Simulation summary

We ran r2SCAN+U+rVV10 on orthorhombic Cs2VI2Cl4 (space group Immm, #71) and found that its average QTAIM atomic volume of Cs is 37.2 Å3, its average QTAIM atomic volume of V is 9.1 Å3, its average QTAIM atomic volume of I is 44.9 Å3 and its average QTAIM atomic volume of Cl is 30.6 Å3.

We ran r2SCAN+U on orthorhombic SrCoO3 (space group Pna21, #33) and found that its frequency of the highest phonon mode is 692 cm⁻¹, its highest LO phonon frequency at Γ is 687 cm⁻¹, its ⟨ω_ph⟩ is 353 cm⁻¹, its Debye temperature Θ_D based on the mean phonon frequency ⟨ω⟩ is 677 K, its largest gap in the phonon spectrum is 0 cm⁻¹ and its zero-point energy (ZPE) is 65.6 meV/atom.

We ran HSE on valence-band holes in hexagonal CsDyS2 (space group P63/mmc, #194) and found that its Seebeck coefficient at 900 K and a carrier concentration of 1e+18 cm⁻³ is 755 uV/K, its Seebeck coefficient at 900 K and a carrier concentration of 1e+19 cm⁻³ is 557 uV/K, its Seebeck coefficient at 900 K and a carrier concentration of 1e+20 cm⁻³ is 360 uV/K and its Seebeck coefficient at 900 K and a carrier concentration of 1e+21 cm⁻³ is 177 uV/K.

We ran r2SCAN+rVV10 on C11H18N6 (space group P-1) and found that its energy above the convex hull is 191 meV/atom, its energy of cohesion is 4.50 eV/atom and its D_calc is 1.42 g/cm^3.